Computed values

HoAu3 [Pmmn]
functional: GGA-PBE
ΔE_f: -0.73 eV/atom

Ga₂Au₂Sr [P4/nmm], (112) slab, AuGa-terminated, with Sr₂Au₂Ga₂ beneath
functional: r²SCAN
vertical relaxation of surface gold (negative towards the centre of the slab): -0.46 Å
vertical relaxation of surface gallium (negative towards the centre of the slab): -0.01 Å

AlFe₃Zr₂ [P6₃/mmc]
functional: r²SCAN
ρ × λ (worst axis): 44.2 ×10⁻¹⁶ Ω m²

rhombohedral Y₂C(0001)/orthorhombic GeSe(100) junction
functional: r2SCAN+rVV10
shortest interatomic distance across the interface: 2.83 Å
interface dipole barrier: 0.05 eV

Fm-3m Al(111) on P63/mmc WSe2(0001)
functional: r2SCAN+rVV10
shortest interatomic distance across the interface: 3.38 Å
interface dipole barrier: -0.149 eV

Dy2Hf2Mo7O28 [C2/c]
functional: r2SCAN shifted to the HSE06 gap
refractive index n (λ → ∞): 1.93
high-frequency dielectric constant: 3.72
refractive index n (λ = 589 nm): 1.98
birefringence in the long-wavelength limit: 0.019
birefringence (λ = 589 nm): 0.020
Abbe value: 28

CuMg2InSe4 [Cm], holes
functional: r2SCAN + SOC
remark: The undoped crystal's own electrons and holes change the coefficient by 10 μV/K or more up to 10¹⁸ per cm³ at 300 K, up to 10¹⁹ at 600 K and up to 10²⁰ at 900 K, and the second set's often at heavier doping and lower temperature too. Those values, of which some even have their sign reversed, hang on the gap, and on giving electrons and holes the same relaxation time. r2SCAN usually makes a gap too narrow. HSE06 gives these bands a gap of 1.02 eV
300 K Seebeck coefficient when doped to 1e+18 carriers per cubic centimeter: 551 uV/K
300 K Seebeck coefficient when doped to 1e+19 carriers per cubic centimeter: 390 uV/K
300 K Seebeck coefficient when doped to 1e+20 carriers per cubic centimeter: 197 uV/K
300 K Seebeck coefficient when doped to 1e+21 carriers per cubic centimeter: 58 uV/K

NaCmMo₂O₈ [I4̄]
functional: r²SCAN
mean net atomic charge of Na from Bader analysis: 0.90 e
mean net atomic charge of curium from Bader analysis: 2.27 e
mean net atomic charge of Mo from Bader analysis: 2.76 e
mean net atomic charge of O from Bader analysis: -1.09 e

MoZrHfN₃ [P6₃mc]
functional: LAK
density of states within about 0.4 eV of the Fermi energy: 0.473 states/eV per atom

Bi₆O₈S [R3̄]
functional: r²SCAN
dE_g/dP: -18.8 meV/GPa
calculated band-gap deformation potential dE_g/d ln V: 0.35 eV
calculated a_V (lowest direct gap): -0.22 eV
bulk modulus −V(∂P/∂V): 18.4 GPa

BiPd₃Se [Imma]
functional: r²SCAN
mean atoms-in-molecules (AIM) basin volume for Pd: 18.1 Å³
mean atoms-in-molecules (AIM) basin volume for Bi: 24.1 Å³
mean atoms-in-molecules (AIM) basin volume for Se: 19.7 Å³

BaSbF6 [C2/m]
functional: r²SCAN
theoretical density: 3.15 g/cc